First-principles data

Formula, Symmetry, Theory, Result
Ti2CrB6, "P6/mmm, hexagonal", r2SCAN, mean net atomic charge of Ti from Bader analysis 1.53 e; mean net atomic charge of Cr from Bader analysis 1.10 e; mean net atomic charge of B from Bader analysis -0.69 e
Ta4FeRh, "P4/mcc, tetragonal", r2SCAN, n(Ta 5d) per atom summed over filled states 4.0; centroid of the occupied Ta 5d PDOS (E_F = 0) -2.17 eV; n(Fe 3d) per atom summed over filled states 6.8; centroid of the occupied Fe 3d PDOS (E_F = 0) -2.36 eV; n(Rh 4d) per atom summed over filled states 8.2; centroid of the occupied Rh 4d PDOS (E_F = 0) -3.54 eV